Cd2SSe (R-3m) | PET-MAD-S 1.6 (machine-learned potential) | cell volume (hexagonal axes): 258.3 Å³ | number of formula units Z: 3 | volume per atom: 21.52 Å³
monoclinic SnAsSe2 (P21/m) | SevenNet-l3i5 (machine-learned potential) | unit cell volume: 218.7 Å³ | number of formula units Z: 2